First-principles data

Ti2Fe5GaB2 (space group P4/mbm, no. 127); DFT-r2SCAN; 3d-projected local density of states at the Fermi level per eV per titanium atom 0.33; 3d-projected local density of states at the Fermi level per eV per iron atom 0.97; 4s-projected local density of states at the Fermi level per eV per gallium atom 0.019; 4p-projected local density of states at the Fermi level per eV per gallium atom 0.10; 2p-projected local density of states at the Fermi level per eV per boron atom 0.083
Hf2ZrS4Se2, neutral S vacancy defect (Vac_S) (site 3 of 4) in a sheet, calculated in a cell of 27 atoms; DFT-HSE06 (remark: doubtful); ionization energy 4.99 eV
Ba2Ag4Bi3Sb (space group C222, no. 21), substitutional Ge impurity at the Bi site (Ge_Bi) (5-fold site), 1 out of 9; DFT-HSE06; substitution energy 0.65 eV
La2MgPt4Si3 (space group P-4m2, no. 115), (112) surface plane, PtSi termination above La2MgPt2Si; DFT-r2SCAN; E_surf 1.10 J m⁻²
C13H19NO2 (space group P-1, no. 2); r2SCAN+rVV10; electron effective mass m* 7.90 m_0
HfZr2NiCu2In3 (space group Amm2, no. 38); DFT-r2SCAN; bulk modulus K 128 GPa
W4Ni2C (space group Fd-3m), C migration by the vacancy mechanism, path: the easiest; r2SCAN on a learned potential's paths; E_m 3.30 eV
Li4MnHfO6 (space group C2, no. 5); r2SCAN+U; magnetisation μ_0M 0.32 T